Computed values

Hf2ZrN4 (Cmcm), at 600 K by DFT-r2SCAN → cubic forces at classical thermal displacements percent of harmonic 17, four phonon percent of heat carrying phonons scattering 17, tunnelling percent of conductivity 12
Y3AlO6 (Cmc21), at 600 K by DFT-r2SCAN → cubic forces at classical thermal displacements percent of harmonic 21, four phonon percent of heat carrying phonons scattering 11, tunnelling percent of conductivity 23
Zn₃BeTe₄ (P4̄3m), at a temperature of 300 K by r2SCAN+rVV10 → cubic forces at classical thermal displacements percent of harmonic 20, four phonon percent of heat carrying phonons scattering 16, tunnelling percent of conductivity 1
ordered Mg₀.₇₅Cd₀.₂₅O (Pmn2₁), at a temperature of 600 K by DFT-r2SCAN → cubic forces at classical thermal displacements percent of harmonic 27, four phonon percent of heat carrying phonons scattering 12, tunnelling percent of conductivity 5
Li₄TaN₃ (Ibca), at a temperature of 600 K by DFT-r2SCAN → cubic forces at classical thermal displacements percent of harmonic 24, four phonon percent of heat carrying phonons scattering 10, tunnelling percent of conductivity 24
L10 FePt (P4/mmm), at 300 K by DFT-r2SCAN → cubic forces at classical thermal displacements percent of harmonic 16, four phonon percent of heat carrying phonons scattering 8, tunnelling percent of conductivity 1
Ba₃InS₄Cl (I4/mcm), at a temperature of 300 K by r2SCAN+rVV10 → cubic forces at classical thermal displacements percent of harmonic 20, four phonon percent of heat carrying phonons scattering 23, tunnelling percent of conductivity 32
YCu₃O₂(SeO₃)₂Cl (Pmmn), at a temperature of 300 K by DFT-r2SCAN → cubic forces at classical thermal displacements percent of harmonic 16, four phonon percent of heat carrying phonons scattering 24, tunnelling percent of conductivity 38
PtGaTaO₆ (P4₂nm), at a temperature of 600 K by DFT-r2SCAN → cubic forces at classical thermal displacements percent of harmonic 20, four phonon percent of heat carrying phonons scattering 8, tunnelling percent of conductivity 9
AgGa(SeO4)2 (C2/m), at 300 K by DFT-r2SCAN → cubic forces at classical thermal displacements percent of harmonic 16
Nb2Se (C2/m), at 600 K by DFT-r2SCAN → cubic forces at classical thermal displacements percent of harmonic 22, four phonon percent of heat carrying phonons scattering 8, tunnelling percent of conductivity 5
RbY₃F₁₀ (Fm3̄m), at a temperature of 600 K by DFT-r2SCAN → cubic forces at classical thermal displacements percent of harmonic 25, four phonon percent of heat carrying phonons scattering 14, tunnelling percent of conductivity 33
RbEu3F10 (Fm-3m), at 300 K by DFT-r2SCAN → cubic forces at classical thermal displacements percent of harmonic 20, four phonon percent of heat carrying phonons scattering 17, tunnelling percent of conductivity 20
Ba₃Lu₄O₉ (R3), at a temperature of 300 K by DFT-r2SCAN → cubic forces at classical thermal displacements percent of harmonic 15, four phonon percent of heat carrying phonons scattering 10, tunnelling percent of conductivity 31
AgAl₅Te₈ (P4̄2m), at a temperature of 600 K by r2SCAN+rVV10 → cubic forces at classical thermal displacements percent of harmonic 27, four phonon percent of heat carrying phonons scattering 24, tunnelling percent of conductivity 11
Hf₂(CN₂)N₂ (P3̄m1), at a temperature of 300 K by DFT-r2SCAN → cubic forces at classical thermal displacements percent of harmonic 14, four phonon percent of heat carrying phonons scattering 24, tunnelling percent of conductivity 6
ordered Mg₀.₅Zn₀.₅Te (Pmn2₁), at a temperature of 300 K by r2SCAN+rVV10 → cubic forces at classical thermal displacements percent of harmonic 22, four phonon percent of heat carrying phonons scattering 18, tunnelling percent of conductivity 1
CuFeCr₄Se₄S₄ (F4̄3m), at a temperature of 600 K by DFT-r2SCAN → cubic forces at classical thermal displacements percent of harmonic 24, four phonon percent of heat carrying phonons scattering 14, tunnelling percent of conductivity 7
LiPdAlF₆ (P3̄1c), at a temperature of 600 K by DFT-r2SCAN → cubic forces at classical thermal displacements percent of harmonic 26, four phonon percent of heat carrying phonons scattering 11, tunnelling percent of conductivity 19
La₂CrO₆ (C2/c), at a temperature of 300 K by DFT-r2SCAN → cubic forces at classical thermal displacements percent of harmonic 15
NaDyPd₆O₈ (Pm3̄), at a temperature of 600 K by DFT-r2SCAN → cubic forces at classical thermal displacements percent of harmonic 22, four phonon percent of heat carrying phonons scattering 18, tunnelling percent of conductivity 8
Ca₂PtGaO₆ (P2₁/c), at a temperature of 600 K by DFT-r2SCAN → cubic forces at classical thermal displacements percent of harmonic 23, four phonon percent of heat carrying phonons scattering 12, tunnelling percent of conductivity 19
PdSeO₃ (P2₁/m), at a temperature of 600 K by r2SCAN+rVV10 → cubic forces at classical thermal displacements percent of harmonic 21, four phonon percent of heat carrying phonons scattering 14, tunnelling percent of conductivity 5
Ca3CoScO6 (R-3c), at 600 K by r2SCAN+U → cubic forces at classical thermal displacements percent of harmonic 18, four phonon percent of heat carrying phonons scattering 12, tunnelling percent of conductivity 20